DFT results

Formula; Symmetry; Case; Functional; Result
ordered RbCl₀.₂₅Br₀.₇₅; Pm-3m, #221; +2.4% axial strain along [110] at fixed cross-section; rSCAN; theoretical band gap 4.8 eV
fluorite-type bismuth dioxide; -; -; HSE06; density of states within about 0.4 eV of the Fermi level 0.487 states/eV per atom